CePI (space group C2/m) by r²SCAN+rVV10 -> electron mass within layers 1.3 m_e, electron density of states mass 2.5 m_e, effective density of conduction states at 300 K 1e+20 per cm³, distance to the next conduction band of its spin 0.25 eV, hole density of states mass 19 m_e, effective density of valence states at 300 K 2.1e+21 per cm³
Sb3AsSe6 (space group P21/m) by r²SCAN+rVV10 -> electron mass within layers 0.24 m_e, electron density of states mass 0.56 m_e, effective density of conduction states at 300 K 1.1e+19 per cm³, distance to the next conduction band 0.47 eV, hole mass 0.49 m_e, hole mass within layers 0.47 m_e
monoclinic WHg2O4 (space group C2/c, No. 15) by DFT-r2SCAN -> electron mass within layers 0.47 m_e, electron density of states mass 2.0 m_e, effective density of conduction states at 300 K 7.2e+19 per cm³, distance to the next conduction band 0.05 eV, hole mass 0.72 m_e, hole mass within layers 0.61 m_e
triclinic C22H20Ag2F6N4O6S2 (space group P-1, No. 2) by r²SCAN+rVV10 -> electron mass within layers 18 m_e, electron density of states mass 11 m_e, effective density of conduction states at 300 K 8.9e+20 per cm³, distance to the next conduction band 0.01 eV, hole mass 34 m_e, hole mass within layers 37 m_e
triclinic AgC3N2H6S (space group P-1, No. 2) by r²SCAN+rVV10 -> electron mass within layers 0.92 m_e, electron density of states mass 1.5 m_e, effective density of conduction states at 300 K 4.4e+19 per cm³, distance to the next conduction band 0.74 eV, hole mass 4.4 m_e, hole mass within layers 3.6 m_e
W(BO3)2 (space group C2/m) by r²SCAN+rVV10 -> electron mass within layers 0.62 m_e, electron density of states mass 1.0 m_e, effective density of conduction states at 300 K 2.6e+19 per cm³, distance to the next conduction band 0.85 eV, hole mass 1.9 m_e, hole mass within layers 1.3 m_e
monoclinic Rh2TeSCl2 (space group Cm, No. 8) by r²SCAN+rVV10 -> electron mass within layers 0.51 m_e, electron density of states mass 0.97 m_e, effective density of conduction states at 300 K 2.4e+19 per cm³, distance to the next conduction band 0.45 eV, hole mass 1.8 m_e, hole mass within layers 2.1 m_e
monoclinic In3TeCl7 (space group Cm, No. 8) by r²SCAN+rVV10 -> electron mass within layers 0.41 m_e, electron density of states mass 0.42 m_e, effective density of conduction states at 300 K 6.8e+18 per cm³, distance to the next conduction band 0.07 eV, hole mass 1.5 m_e, hole mass within layers 1.1 m_e
monoclinic MnN2Br2 (space group C2/m, No. 12) by r²SCAN+rVV10 -> electron mass within layers 3.7 m_e, electron density of states mass 11 m_e, effective density of conduction states at 300 K 8.7e+20 per cm³, distance to the next conduction band of its spin 0.00 eV, hole mass 2.6 m_e, hole mass within layers 1.7 m_e
monoclinic MnLiI3 (space group C2/m, No. 12) by r²SCAN+U+rVV10 -> electron mass within layers 2.3 m_e, electron density of states mass 5.1 m_e, effective density of conduction states at 300 K 2.9e+20 per cm³, distance to the next conduction band of its spin 0.02 eV, hole mass 2.0 m_e, hole mass within layers 1.8 m_e
orthorhombic C4H4CuN3O3 (space group Pnma, No. 62) by r²SCAN+rVV10 -> electron mass within layers 1.9 m_e, electron density of states mass 1.8 m_e, effective density of conduction states at 300 K 5.9e+19 per cm³, distance to the next conduction band 0.14 eV, hole mass 7.2 m_e, hole mass within layers 5.4 m_e
InCrSbF6 (space group P1) by r²SCAN+U+rVV10 -> electron mass within layers 1.0 m_e, electron density of states mass 1.4 m_e, effective density of conduction states at 300 K 4.2e+19 per cm³, distance to the next conduction band of its spin 0.52 eV, distance to the conduction bottom of the other spin 0.06 eV, hole mass 3.4 m_e
FePdCl6 (space group C2/c) by r²SCAN+U+rVV10 -> electron mass within layers 11 m_e, electron density of states mass 11 m_e, effective density of conduction states at 300 K 9.1e+20 per cm³, distance to the next conduction band of its spin 0.00 eV, hole mass 23 m_e, hole mass within layers 24 m_e
V6O5F19 (space group Cm) by r²SCAN+U+rVV10 -> electron mass within layers 6.5 m_e, electron density of states mass 11 m_e, effective density of conduction states at 300 K 9.1e+20 per cm³, distance to the next conduction band of its spin 0.03 eV, hole mass 14 m_e, hole mass within layers 9.1 m_e
monoclinic YbSrI4 (space group P2/m, No. 10) by r²SCAN+rVV10 -> electron mass within layers 0.48 m_e, electron density of states mass 0.76 m_e, effective density of conduction states at 300 K 1.7e+19 per cm³, distance to the next conduction band 0.13 eV, hole density of states mass 49 m_e, effective density of valence states at 300 K 8.6e+21 per cm³
K2(NH3)H2 (space group Cm) by r²SCAN+rVV10 -> electron mass within layers 1.4 m_e, electron density of states mass 2.0 m_e, effective density of conduction states at 300 K 7e+19 per cm³, distance to the next conduction band 1.51 eV, hole mass 1.9 m_e, hole mass within layers 1.6 m_e
ScPSe2S2 (space group P-1) by r²SCAN+rVV10 -> electron mass within layers 0.78 m_e, electron density of states mass 1.9 m_e, effective density of conduction states at 300 K 6.6e+19 per cm³, distance to the next conduction band 0.55 eV, hole mass 1.5 m_e, hole mass within layers 1.4 m_e
monoclinic YAtCl2 (space group C2/m, No. 12) by r²SCAN+rVV10 -> electron mass within layers 0.92 m_e, electron density of states mass 1.0 m_e, effective density of conduction states at 300 K 2.5e+19 per cm³, distance to the next conduction band 0.32 eV, hole mass 5.9 m_e, hole mass within layers 13 m_e
triclinic LiInI4O12 (space group P-1, No. 2) by r²SCAN+rVV10 -> electron mass within layers 1.2 m_e, electron density of states mass 1.9 m_e, effective density of conduction states at 300 K 6.5e+19 per cm³, distance to the next conduction band 0.41 eV, hole mass 5.2 m_e, hole mass within layers 4.5 m_e
monoclinic Mo2KO2F9 (space group P2/c, No. 13) by r²SCAN+rVV10 -> electron mass within layers 14 m_e, electron density of states mass 17 m_e, effective density of conduction states at 300 K 1.7e+21 per cm³, distance to the next conduction band 0.00 eV, hole mass 15 m_e, hole mass within layers 13 m_e
monoclinic ZrFeCl6 (space group C2/c, No. 15) by r²SCAN+U+rVV10 -> electron mass within layers 7.3 m_e, electron density of states mass 13 m_e, effective density of conduction states at 300 K 1.2e+21 per cm³, distance to the next conduction band of its spin 0.01 eV, hole mass 23 m_e, hole mass within layers 16 m_e
monoclinic ErI2Br (space group C2/m, No. 12) by r²SCAN+rVV10 -> electron mass within layers 0.92 m_e, electron density of states mass 2.2 m_e, effective density of conduction states at 300 K 8e+19 per cm³, distance to the next conduction band 0.04 eV, hole mass 1.1 m_e, hole mass within layers 1.3 m_e
triclinic Co(C4H6N8)(N3)2 (space group P-1, No. 2) by r²SCAN+rVV10 -> electron mass within layers 29 m_e, electron density of states mass 17 m_e, effective density of conduction states at 300 K 1.8e+21 per cm³, distance to the next conduction band of its spin 1.07 eV, hole mass 3.3 m_e, hole mass within layers 2.2 m_e
monoclinic Bi2SrO4 (space group C2/m, No. 12) by r²SCAN+rVV10 -> electron mass within layers 0.34 m_e, electron density of states mass 1.2 m_e, effective density of conduction states at 300 K 3.1e+19 per cm³, distance to the next conduction band 0.24 eV, hole mass 2.2 m_e, hole mass within layers 2.6 m_e